formula, space group, system, functional, energy relative to the unstrained cell [meV/atom], "mean in-plane stress, positive in tension [GPa]"
CuAlSnSe4, I-4, "+2% biaxial strain in the (001) plane, other dimensions held", DFT-LDA, 4.881, 1.643